Be3Co in contact with ZrO2 | DFT (r2SCAN) (remark: a learned potential made the glass) | electrode work function (WF) after interface cleavage: 3.971 eV | unrelaxed work of adhesion: 3.176 J m-2
crystalline TiWN2 on amorphous ZrO2 with 7 O/nm² between them | DFT (r2SCAN) (remark: a learned potential made the glass) | electrode work function (WF) after interface cleavage: 6.833 eV